Calculated properties

Q: What does PBE+D3(BJ) give for a sheet of VF4 (space group P21/c) (2 layers)?
A: The cleaving energy is 0.17 J/m^2.